Computed values

crystal; space group; functional; V/N [A^3/atom]
Zn2GeAs4; Pnma; DFT-r2SCAN; 21.7
Pd3Se2; R32; DFT-r2SCAN; 18.9